Ba₂V₃O₉ (P2₁), (001) facet, O-terminated, with BaO beneath, from the bulk band edges; HSE06; surface electron affinity: 2.93 eV
Al₂GeSe (I-42d), (001) facet, terminated by half a layer of Al, with GeSe beneath, from the bulk band edges; HSE06; surface electron affinity: 4.16 eV
Mg₂HgZn₂Te₅ (Imm2), (100) facet, 8.9 Å film; r²SCAN; surface electron affinity: 3.49 eV
Fe₅O₈ (C2/m), (111) facet, O-terminated, with Fe₂O₂, O and Fe beneath, from the bulk band edges; r²SCAN; surface electron affinity: 5.54 eV
MgPSe₂S (C2/m), (001) facet, terminated by 2 Se, with S beneath, from the bulk band edges; HSE06; surface electron affinity: 3.53 eV
α-FeP₄, (131) facet, terminated by 7 P, with 5 P beneath, from the bulk band edges; r²SCAN; surface electron affinity: 4.21 eV
TlZnPO₄ (P2₁), (101) facet, O-terminated, with Tl₂O beneath, from the bulk band edges; HSE06; surface electron affinity: 1.89 eV
Cd2ZnS2Te (P3m1), (11-20) surface, 10.4 Å film; HSE03+SOC; surface electron affinity: 3.88 eV
Gd2(C3H2O6)3·6H2O (R32), (01-12) surface, ending in O (out of HO) over H (out of HO) and CHO, from the bulk band edges; r²SCAN+rVV10; surface electron affinity: 2.65 eV
YPS (Pnma), (001) facet, S-terminated, with S and Y beneath, from the bulk band edges; HSE06; surface electron affinity: 4.95 eV
CuNiO₂ (C2/m), (100) facet, 7.2 Å film; r²SCAN+rVV10 (remark: doubtful); surface electron affinity: 4.49 eV
BeZn₂SeTe₂ (P3m1), (11-20) facet, 10.2 Å film; LDA; surface electron affinity: 3.95 eV
IrF5 (C2/c), (110) surface, ending in F over F and F, from the bulk band edges; r²SCAN+rVV10; surface electron affinity: 8.19 eV
Mg₂(BO₃)F (Pnma), (111) facet, Mg-terminated, with OF beneath, from the bulk band edges; HSE06; surface electron affinity: -0.02 eV
alpha-TeO2 (P41212), (001) surface, ending in O over Te, from the bulk band edges; HSE06; surface electron affinity: 2.51 eV
beta-Y₂Si₂O₇ (C2/m), (010) facet, Y-terminated, with 2 O beneath, from the bulk band edges; HSE06; surface electron affinity: -0.31 eV